La2Pd3ZnAl4 (P-4m2) by DFT (r2SCAN) -> zz component of the La electric-field-gradient tensor in its principal axis system 6.70 ×10²¹ V/m², EFG asymmetry parameter η at the La site 0.04, magnitude of C_Q(La) 33.4 MHz, La NQR frequency ν_NQR (highest line) 7.15 MHz, zz component of the Zn electric-field-gradient tensor in its principal axis system -3.02 ×10²¹ V/m², EFG asymmetry parameter η at the Zn site 0.00
Lu2Si2O7 (P21/c) by DFT (r2SCAN) -> mean Lu Bader volume 12.3 Å³, mean Si Bader volume 2.7 Å³, mean O Bader volume 15.2 Å³
bcc V(100) grown on bcc Cr(100) by r2SCAN+rVV10 -> work of interfacial separation 5.54 J/m2, minimum interfacial distance 2.56 angstrom, Φ(V) − Φ(Cr) 0.100 eV
Zr2CoNiSb2 (I-42d, #122) by DFT (r2SCAN) -> G 75.9 GPa, Young's modulus 193 GPa, negative ratio of transverse to axial strain 0.27, ρ_calc 7.99 g cm⁻³, bulk modulus (K) 139 GPa, universal elastic anisotropy index 0.16
LiNaMoSe4 (I-4) by DFT (r2SCAN) (remark: without LO-TO splitting) -> top zone-centre optical mode 350 cm⁻¹
Fd-3m Si(111) on P63/m Si3N4(0001) by r2SCAN+rVV10 with HSE06 band edges -> valence band lineup (Si measured from Si3N4) 1.72 eV, conduction band lineup (Si measured from Si3N4) -2.95 eV [experiment: the interface of Si with Si3N4 (amorphous): valence band offset 1.8 eV (in size), conduction band offset 2.1 eV (Si3N4's edge is the higher, film)]
P6/mmm ScB2(11-20) on P63mc GaN(11-20) by r2SCAN+rVV10 with HSE06 band edges (remark: this method failed a lab check: a barrier's change between two metals on one substrate) -> n-type Schottky barrier 0.34 eV, p-type Schottky barrier 2.86 eV
amorphous Nb-doped TiO2 (11 cation % Nb) by r2SCAN+rVV10 (remark: a learned potential made the glass) -> density d 3.99 g cm⁻³
TiSn4O10 (P-1), holes by r2SCAN with spin–orbit coupling -> S (300 K, doping 1e+18 cm⁻³) 550 μV K⁻¹, S (300 K, doping 1e+19 cm⁻³) 353 μV K⁻¹, S (300 K, doping 1e+20 cm⁻³) 166 μV K⁻¹, S (300 K, doping 1e+21 cm⁻³) 55 μV K⁻¹
CsLaSiS4 (P21/m) by r2SCAN+rVV10 shifted to the HSE06 gap -> refractive index extrapolated to infinite wavelength 2.15, ε_inf 4.64, real part of the complex refractive index at 589 nm 2.24, birefringence in the long-wavelength limit 0.060, birefringence (λ = 589 nm) 0.075, V_d 19
Fm-3m Pb(110) on R-3m LiPb(01-12) by r2SCAN+rVV10 -> work of interfacial separation 0.896 J/m2, minimum interfacial distance 3.06 angstrom, Φ(Pb) − Φ(LiPb) 0.0463 eV
GaSnF4 (C2/m, #12) by r2SCAN with spin–orbit coupling -> VB spin splitting 0.00 meV, spin-splitting coefficient α_VB 0.00 eV Å, energy separation of the spin-split conduction bands 0.00 meV, conduction band spin splitting parameter α_c 0.00 eV Å
RbPBr6 (C2/m, #12) by rev-vdW-DF2 (remark: without LO-TO splitting) -> top zone-centre optical mode 327 cm⁻¹
La2Rh4Sb3Te (P-4m2, #115), Sb-121 Mossbauer data by DFT (r2SCAN) -> average isomer shift relative to InSb 1.55 mm/s
γ2-Mn5Al8 (R3m, #160), (10-11) slab by DFT (r2SCAN) -> surface formation energy 1.4 J/m2
Mn2FeAs (F-43m, #216), (110) biaxial strain, ε_∥ = +3%, ε_⊥ = 0 by DFT-PBEsol (remark: doubtful) -> orbital moment m_orb of the most strongly magnetic element 0.017 Bohr magnetons, total energy per atom referenced to zero strain 29.36 meV/atom, avg. in-plane stress (+ = tension) 12.81 GPa
Cs2SeBr2F4 (I4/mmm, #139) by r2SCAN+rVV10 -> zz component of the Cs electric-field-gradient tensor in its principal axis system 7.61 ×10²¹ V/m², EFG asymmetry parameter η at the Cs site 0.00, magnitude of C_Q(Cs) 0.631 MHz, Cs NQR frequency ν_NQR (highest line) 0.135 MHz, zz component of the Se electric-field-gradient tensor in its principal axis system -24.9 ×10²¹ V/m², EFG asymmetry parameter η at the Se site 0.00
KYHfTiO6 (F-43m, #216), at 8 gigapascals by vdW-DF -> hole effective mass m_h* harmonically averaged over directions 1.200 m_0
HoPtAl (Pnma) by DFT (r2SCAN) -> ρλ along the worst axis 26.2 ×10⁻¹⁶ Ω m²
SrRhPdBi2 (P21/m, #11) by r2SCAN+rVV10 -> volume 24 Å3/atom
KCd2MnO4(OH)4 (P-1, #2) by DFT (r2SCAN) -> volume 13 Å3/atom
Rb4K4Se3S (Pm, #6) by DFT-PBEsol -> volume 34 Å3/atom
Rb3BaAc2O6 (C2/m, #12) by hybrid DFT (HSE06) -> computed bandgap energy 0.1 eV
Na3AmBr6 (R3) by r2SCAN+rVV10 -> E_hull 26 meV/atom, E_coh 3.28 eV/atom, ρ_calc 4.28 g cm⁻³, ΔH_f (incl. SOC) -1.798 eV/atom
Ag2In2TeS3 (C2) by r2SCAN with spin–orbit coupling (remark: The undoped crystal's own electrons and holes change the coefficient by 10 μV/K or more up to 10¹⁹ per cm³ at 900 K, and the second set's often at heavier doping and lower temperature too. Those values hang on the gap, and on giving electrons and holes the same relaxation time. r2SCAN usually makes a gap too narrow. HSE06 gives these bands a gap of 1.29 eV) -> intrinsic Seebeck coefficient along the direction of highest electrical conductivity at 600 K -476 μV K⁻¹, intrinsic Seebeck coefficient along the direction of highest electrical conductivity at 900 K -351 μV K⁻¹, Seebeck coefficient α without doping (second most conductive axis, T = 600 K) -520 μV K⁻¹, Seebeck coefficient α without doping (second most conductive axis, T = 900 K) -360 μV K⁻¹, intrinsic Seebeck coefficient along the least conductive principal axis at 600 K -510 μV K⁻¹, intrinsic Seebeck coefficient along the least conductive principal axis at 900 K -352 μV K⁻¹
TcBr3 (Pmmn, #59) by r2SCAN+rVV10 -> frequency of the highest phonon mode 274 cm⁻¹, centroid of the phonon DOS 143 cm⁻¹, Debye temperature from the mean phonon frequency 274 K, largest gap in the phonon spectrum 0 cm⁻¹, ZPVE 26.6 meV/atom, constant-volume specific heat capacity at 298 K 0.281 J g⁻¹ K⁻¹
Ge2C3 (Imma, #74) by rVV10 -> ΔE_f 0.6 eV/atom
Cs2OsCl4F2 (I4/mmm, #139) by r2SCAN+rVV10 -> absolute value of the spin moment μ_S at the Os site (SOC included) 0.93 Bohr magnetons
Bi2O3 (P3221, #154) by DFT (r2SCAN) -> ΔE_f -1.2 eV/atom [experiment: Bi2O3 (P21/c): formation enthalpy -571 kJ/mol (298 K)]
MgCd3S2Se2 (R3m, #160) by CAM-B3LYP+SOC -> volume 27 Å3/atom
CsK2LaBr6 (R3, #146) by r2SCAN+rVV10 -> band center ε_4f − E_VBM of occupied La states -0.41 eV, Br 4p electron count per atom (filled states) 5.6, band center ε_4p − E_VBM of occupied Br states -0.68 eV
Ba2TeS (P63/mmc, #194), T/K = 600 by r2SCAN+rVV10 -> phononic part of the thermal conductivity for heat flow along the crystallographic a axis 1.3 W/m·K, lattice contribution to the b-axis thermal conductivity 1.3 W/m·K, lattice thermal conductivity κ_l in the c direction 1.4 W/m·K